DFT results

| Crystal | Space group | Method | Remark | Result |
|---|---|---|---|---|
| hexagonal BaPdAs | P-6m2, No. 187 | r2SCAN+rVV10 | - | volume of the conventional unit cell 77.34 Å³; number of atoms in the cell 3 |
| monoclinic C2H6Cd | P21/c, No. 14 | rVV10 | - | cell volume V (36 atoms) 373.3 Å³; volume per atom 10.37 Å³ |
| triclinic PbHg2MgTeS3 | P1, No. 1 | r²SCAN | - | volume of the unit cell 226.7 Å³; number of formula units Z 1; volume per atom 28.33 Å³ |
| Y2Co2In | Immm | HSE | doubtful | unit cell volume 213.2 Å³; number of formula units Z 2 |
| rhombohedral ScInTe3 | R3m, No. 160 | r2SCAN+rVV10 | - | cell volume V (hexagonal axes) 494.7 Å³; number of atoms in the cell 15 |
| Ti3Ru2Al | P4/mmm | r²SCAN | - | unit cell volume 89.35 Å³; number of atoms in the cell 6; volume per atom 14.89 Å³ |
| hexagonal Sn2TaSe2 | P63/mmc, No. 194 | rev-vdW-DF2 | - | volume of the conventional unit cell 244.2 Å³; number of formula units Z 2 |
| Ga4Se4TeS | Pmm2 | HSE | - | unit cell volume (20 atoms) 571.3 Å³; volume per atom 28.57 Å³ |
| rhombohedral Ni2AgCu3Al2 | R3m, No. 160 | SevenNet-l3i5 (machine-learned potential) | - | unit-cell volume (hexagonal axes) 307.0 Å³; number of atoms in the cell 24; volume per atom 12.79 Å³ |
| AcKSe2 | R-3m | r²SCAN | - | unit cell volume (hexagonal axes) 416.2 Å³; number of atoms in the cell 12 |
| orthorhombic LaPt2Ag2 | Fmmm, No. 69 | r²SCAN | - | unit cell volume (Z = 4) 417.4 Å³ |
| C11b WSi2 | - | r2SCAN+D3 | - | cell volume V (6 atoms) 79.38 Å³ |
| orthorhombic Ga3B2As4Sb | Imm2, No. 44 | WC | - | unit cell volume 403.6 Å³; number of atoms in the cell 20; volume per atom 20.18 Å³ |
| hexagonal ScFe6Ge6 | P6/mmm, No. 191 | r²SCAN | - | unit cell volume 179.9 Å³; number of atoms in the cell 13 |
| PI4Br | R3m | r2SCAN+D4 | - | unit-cell volume (hexagonal axes, Z = 3) 843.7 Å³ |
| β-NaBH4 | P42/nmc, No. 137 | PET-OMat-S+D3(BJ) (machine-learned potential) | - | volume of the unit cell (Z = 2) 103.0 Å³ |